{"compound": "TiO2(110) (P42/mnm)/CdGeAs2(101) (I-42d) junction", "method": "r2SCAN+rVV10", "work of separation [J/m²]": 0.449, "shortest distance across [Å]": 2.33, "interface dipole [eV]": 0.390}
{"compound": "Cs2PaF7(001) (C2/c)/RbAlF4(111) (P4/mbm) junction", "method": "r2SCAN+rVV10", "work of separation [J/m²]": 0.616, "shortest distance across [Å]": 1.87, "interface dipole [eV]": -1.42}
{"compound": "SnF4(001) (I4/mmm)/WSe2(0001) (P63/mmc) junction", "method": "r2SCAN+rVV10", "work of separation [J/m²]": 0.247, "shortest distance across [Å]": 3.07, "interface dipole [eV]": 1.83}
{"compound": "P2O5(100) (Pnma)/InP(110) (F-43m) junction", "method": "r2SCAN+rVV10", "work of separation [J/m²]": 0.186, "shortest distance across [Å]": 2.49, "interface dipole [eV]": -0.186}
{"compound": "Pm-3m KMgF3(100) on Pnma CaZrO3(010)", "method": "r2SCAN+rVV10", "work of separation [J/m²]": 1.97, "shortest distance across [Å]": 1.96, "interface dipole [eV]": 0.138}
{"compound": "Bi4Si3O12(110) (I-43d)/CaHI(001) (P4/nmm) junction", "method": "r2SCAN+rVV10", "work of separation [J/m²]": 0.22, "shortest distance across [Å]": 2.12, "interface dipole [eV]": -0.65}
{"compound": "Li(100) (Im-3m)/LaMg2(100) (Fd-3m) junction", "method": "r2SCAN+rVV10", "work of separation [J/m²]": 1.25, "shortest distance across [Å]": 2.74, "contact potential [eV]": -0.144}
{"compound": "Nb5Si3(100) (I4/mcm)/Y2Si2O7(110) (C2/m) junction", "method": "r2SCAN+rVV10", "remark": "this method failed a lab check: work of separation", "work of separation [J/m²]": 1.54}
{"compound": "Er(10-10) (P63/mmc)/WC(10-10) (P-6m2) junction", "method": "r2SCAN+rVV10", "work of separation [J/m²]": 4.13, "shortest distance across [Å]": 2.40, "contact potential [eV]": -1.92}
{"compound": "Na(110) (Im-3m)/Nb3S4(10-10) (P63/m) junction", "method": "r2SCAN+rVV10", "work of separation [J/m²]": 1.21, "shortest distance across [Å]": 2.70, "contact potential [eV]": -2.19}
{"compound": "Ta(110) on ZrO2-ended BaZrO3(001) (cubic perovskite type)", "method": "r2SCAN+rVV10", "remark": "this method failed a lab check: a work of adhesion's change between two substrates", "work of separation [J/m²]": 1.84, "work of adhesion (at most twice the metal's surface energy) [J/m²]": 1.84, "contact angle [degrees]": 111}
{"compound": "Au(110) (Fm-3m)/HfO2(110) (Fm-3m) junction", "method": "r2SCAN+rVV10", "remark": "this method failed a lab check: work of separation", "work of separation [J/m²]": 1.04}